Calculated properties

1. hexagonal EuNiAs [#194]: r2SCAN meta-GGA largest atomic moment 6.70 μB, magnetisation 1.28 T, size of the spin polarisation at Fermi level 79 %, lead of parallel spins over the best other order 14 meV per magnetic atom
2. tetragonal RhTl2 [#140]: DFT (PBE) volume 22.3 Å³ per atom